DFT results

* LaCu (space group Pnma): r2SCAN resistivity at 300 K (a) 62 μΩ cm, resistivity at 300 K (b) 110 μΩ cm, resistivity at 300 K (c) 100 μΩ cm
* CSb$_{3}$Zr$_{5}$ (space group P6$_{3}$/mcm): PBEsol+SOC resistivity at 300 K (a) 210 μΩ cm, resistivity at 300 K (c) 86 μΩ cm
* ZrGe (space group Pnma): r2SCAN resistivity at 300 K (a) 29 μΩ cm, resistivity at 300 K (b) 27 μΩ cm, resistivity at 300 K (c) 25 μΩ cm [expt.: resistivity = 61.8 μΩ cm (298 K)]
* CN$_{2}$Zr$_{3}$ (space group P$\bar{3}$m1): r2SCAN resistivity at 300 K (a) 16 μΩ cm, resistivity at 300 K (c) 16 μΩ cm
* YPtAs (space group P63/mmc): r2SCAN resistivity at 300 K (a) 48 μΩ cm, resistivity at 300 K (c) 38 μΩ cm
* Au$_{2}$Si$_{2}$Sr (space group I4/mmm): r2SCAN resistivity at 300 K (a) 20 μΩ cm, resistivity at 300 K (c) 12 μΩ cm
* PtSc$_{2}$ (space group Pnma): r2SCAN resistivity at 300 K (a) 210 μΩ cm, resistivity at 300 K (b) 86 μΩ cm, resistivity at 300 K (c) 100 μΩ cm
* Rh2GeAs (space group Pmc21): r2SCAN resistivity at 300 K (a) 13 μΩ cm, resistivity at 300 K (b) 32 μΩ cm, resistivity at 300 K (c) 46 μΩ cm
* BPt$_{2}$Y (space group P6$_{2}$22): r2SCAN resistivity at 300 K (a) 100 μΩ cm, resistivity at 300 K (c) 41 μΩ cm
* In$_{3}$MgSr (space group I$\bar{4}$m2): r2SCAN resistivity at 300 K (a) 16 μΩ cm, resistivity at 300 K (c) 34 μΩ cm
* hexagonal Ge2LaYZn2 (space group P63/mmc): r2SCAN resistivity at 300 K (a) 30 μΩ cm, resistivity at 300 K (c) 68 μΩ cm
* Ti3SnC2 MAX phase (space group P63/mmc): r2SCAN resistivity at 300 K (a) 14 μΩ cm, resistivity at 300 K (c) 22 μΩ cm
* ScSnZn (space group P6$_{3}$/mmc): r2SCAN resistivity at 300 K (a) 22 μΩ cm, resistivity at 300 K (c) 36 μΩ cm
* La$_{3}$SnTe$_{2}$ (space group Immm): PBEsol+SOC resistivity at 300 K (a) 32 μΩ cm, resistivity at 300 K (b) 27 μΩ cm, resistivity at 300 K (c) 30 μΩ cm
* NbW$_{5}$ (space group Cmmm): r2SCAN resistivity at 300 K (a) 4.6 μΩ cm, resistivity at 300 K (b) 4.8 μΩ cm, resistivity at 300 K (c) 4.8 μΩ cm
* B$_{2}$C$_{2}$Pr (space group P4/mbm): r2SCAN resistivity at 300 K (a) 15 μΩ cm, resistivity at 300 K (c) 18 μΩ cm